{"formula": "Li2TiCrS4 (lithium titanium chromium sulfide)", "sg": "P2/m, no. 10", "xc": "HSE06", "total spin moment [μB/formula unit]": 4.0}
{"formula": "tetragonal Mn2B", "sg": "I4/mcm", "xc": "HSE06+D3", "magnetic moment [μB per formula unit]": 6.82}